Computed values

Q: What does GGA-PBEsol give for monoclinic BaAu2Sn2 [P21/m]?
A: The formation energy is -0.6 eV atom⁻¹.

Task: estimate the r²SCAN result for hexagonal CaZr2Zn6 [P6/mmm].
Answer: number of 4d electrons per zirconium atom in filled states 3.6, band center ε_4d − EF of occupied Zr states -1.68 eV, number of 3d electrons per zinc atom in filled states 10 and band center ε_3d − EF of occupied Zn states -7.24 eV

Q: What does r²SCAN give for orthorhombic Ag3Au2Zn3 [Pmmm]?
A: The reflectance (λ = 450 nm) is 76 %, the reflectance (λ = 550 nm) is 72 %, the reflectance (λ = 633 nm) is 80 % and the reflectance (λ = 650 nm) is 83 %.

Q: What does r²SCAN give for hexagonal Be5Sc [P6/mmm]?
A: The formation energy is -0.2 eV atom⁻¹.

Q: What does r²SCAN give for Ti2InN MAX phase?
A: The ω_log (r2SCAN) is 27.7 meV, the London magnetic penetration depth of the defect-free crystal from r2SCAN is 70 nm, the intrinsic coherence length ξ0 from r²SCAN is 327 nm, the r2SCAN superconducting gap anisotropy on the Fermi surface is 119 % and the r2SCAN-calculated λ × mean-squared phonon energy is 537 meV².

Q: What does PET-MAD-S 1.6 (machine-learned potential) give for tetragonal Cd8SeTe7 [P-42m]?
A: The lowest zone-center optical phonon frequency (negative if imaginary) is 29.35 1/cm.

Task: estimate the r²SCAN+rVV10 shifted to the HSE06 gap result for CsCuMgS2 [Cmme].
Answer: refractive index for 589 nm light polarised parallel to the a-axis 2.12, refractive index along the b axis at 589 nm 2.09 and RI at 589 nm (along c) 2.15

Q: What does SOGGA11 give for orthorhombic In6PAs5 [C222]?
A: The lowest zone-center optical phonon frequency (negative if imaginary) is 22.96 1/cm.